{"formula": "LaMgAuZn", "sg": "F-43m", "xc": "r²SCAN", "absorption cross section per unit volume of a small sphere in water from 400 to 700 nm [μm²/μm³]": 25, "absorption cross section per unit volume of a small sphere in water from 700 to 1350 nm [μm²/μm³]": 3.6}
{"formula": "tetragonal TiNbC2", "sg": "P4/mmm", "xc": "r²SCAN", "average Bader volume per Ti atom [Å^3]": 8.0, "average Bader volume per Nb atom [Å^3]": 10.5, "average Bader volume per C atom [Å^3]": 12.2}
{"formula": "monoclinic Al4Se3Po2", "sg": "C2/m", "xc": "r2SCAN-L", "ΔEf [eV per atom]": -0.41}
{"formula": "Co3Ru", "sg": "P-6m2", "xc": "r²SCAN", "ΔEf [eV per atom]": 0.15}
{"formula": "rhombohedral Ba3CaIrO6", "sg": "R-3c", "xc": "PBEsol+U", "static dielectric constant ε0": 16.3}
{"formula": "trigonal CsNaUCl6", "sg": "P-31c", "xc": "r2SCAN+U", "energy above hull (E_hull) [meV per atom]": 13, "calculated density [g/cm3]": 3.00}
{"formula": "rhombohedral ZnGaAsS", "sg": "R3m", "case": "In_Ga defect, substituted fraction x = 1/13", "xc": "HSE", "calculated largest gap near EF [eV]": 1.835, "calculated electronic gap between occupied and empty levels [eV]": 1.835}
{"formula": "tetragonal SnSi2As4", "sg": "P-42m", "xc": "r²SCAN", "average second-order on-site IFC of Sn atoms [N/m]": 164, "average second-order on-site IFC of Si atoms [N/m]": 176, "average second-order on-site IFC of As atoms [N/m]": 141}
{"formula": "monoclinic Ga7BN8", "sg": "Cm", "case": "Ga_i defect, at the chemical potential limit most favorable to the defect", "xc": "r2SCAN with HSE06 band edges", "remark": "further charges may be stable", "formation energy E_f of the defect with charge +3 for a Fermi level at the top of the valence band [eV]": -2.30, "formation energy E_f of the defect with charge +2 for a Fermi level at the top of the valence band [eV]": 0.25, "formation energy E_f of the defect with charge +1 for a Fermi level at the top of the valence band [eV]": 3.42, "formation energy E_f of the defect with charge 0 for a Fermi level at the top of the valence band [eV]": 6.78}
{"formula": "orthorhombic CrTa2O5N", "sg": "Pmn2_1", "xc": "r2SCAN+U", "largest spin magnetic moment in an atom-centered sphere [Bohr magnetons]": 2.45, "stabilization energy of the best altermagnetic state over the best competing magnetic state [meV per magnetic atom]": -1.4}
{"formula": "rhombohedral sodium lanthanum titanate", "sg": "R32", "xc": "HSE", "calculated direct band gap [eV]": 3.73, "calculated density [g/cm3]": 5.15, "energy relative to competing phases [meV per atom]": 27}
{"formula": "cubic YZrAl4", "sg": "F-43m", "xc": "r²SCAN", "g(EF) [per eV per atom]": 0.30}
{"formula": "hexagonal LaRh6Ge3As", "sg": "P-6m2", "xc": "r²SCAN", "ΔEf [eV per atom]": -0.78}
{"formula": "quadruple perovskite BiMn7O12", "sg": "Cm", "xc": "r2SCAN+U", "average Bader volume per Bi atom [Å^3]": 16.0, "average Bader volume per Mn atom [Å^3]": 8.2, "average Bader volume per O atom [Å^3]": 11.4}
{"formula": "rhombohedral barium bismuthate", "case": "holes", "xc": "r2SCAN with spin–orbit coupling", "remark": "The undoped crystal's own electrons and holes change the coefficient by 10 μV/K or more up to 10¹⁸ per cm³ at 300 K, up to 10²⁰ at 600 K and up to 10²⁰ at 900 K, and the second set's often at heavier doping and lower temperature too. Those values, of which some even have their sign reversed, hang on the gap, and on giving electrons and holes the same relaxation time. r2SCAN usually makes a gap too narrow. HSE06 gives these bands a gap of 0.67 eV", "thermopower at 300 K for a doping level of 1e+18 cm⁻³ [uV/K]": 565, "thermopower at 300 K for a doping level of 1e+19 cm⁻³ [uV/K]": 465, "thermopower at 300 K for a doping level of 1e+20 cm⁻³ [uV/K]": 268, "thermopower at 300 K for a doping level of 1e+21 cm⁻³ [uV/K]": 71}
{"formula": "orthorhombic PtNO2F6", "sg": "Cmmm", "case": "under an applied pressure of 6 GPa", "xc": "rVV10", "lowest zone-centre optic mode frequency (negative when imaginary) [1/cm]": -57.36}
{"formula": "orthorhombic BaCa2Ag", "sg": "Cmcm", "xc": "r²SCAN", "nearest-neighbour Ca–Ag distance [angstrom]": 3.21, "nearest-neighbour Ba–Ag distance [angstrom]": 3.53}
{"formula": "Cs2RbMg3H9", "sg": "R-3m", "xc": "r²SCAN", "nearest-neighbour Mg–H distance [angstrom]": 1.98, "nearest-neighbour Rb–H distance [angstrom]": 3.07, "nearest-neighbour Cs–H distance [angstrom]": 3.10}
{"formula": "melt-quenched amorphous La2O3-Al2O3 (molar ratio 54:46)", "xc": "r2SCAN+rVV10", "remark": "a learned potential made the glass", "mass density (ρ) [g/cm3]": 5.09}
{"formula": "tetragonal Ti2FePtSb2", "sg": "I-42d", "case": "Te_Sb defect", "xc": "r2SCAN with HSE06 band edges", "remark": "further charges may be stable", "E(+1/0) - E_VBM [eV]": 1.58, "E_CBM - E(+1/0) [eV]": 0.01}
{"formula": "orthorhombic tin monotelluride", "sg": "Pnma", "case": "Te_Sn defect", "xc": "r2SCAN+rVV10 with HSE06 band edges", "remark": "further charges may be stable", "E(0/-2) - E_VBM [eV]": 0.41, "E_CBM - E(0/-2) [eV]": 0.06}
{"formula": "Bi2MgHfO6", "sg": "R3", "case": "holes", "xc": "r2SCAN with spin–orbit coupling", "thermopower at 600 K for a doping level of 1e+18 cm⁻³ [uV/K]": 844, "thermopower at 600 K for a doping level of 1e+19 cm⁻³ [uV/K]": 645, "thermopower at 600 K for a doping level of 1e+20 cm⁻³ [uV/K]": 447, "thermopower at 600 K for a doping level of 1e+21 cm⁻³ [uV/K]": 247}
{"formula": "monoclinic calcium carbonate", "sg": "P2_1", "xc": "r²SCAN", "energy offset between the first and second valence bands [eV]": 0.36}
{"formula": "rhombohedral Co3Si2", "sg": "R-3m", "xc": "GGA-PBEsol", "calculated band-gap energy [eV]": 0.00}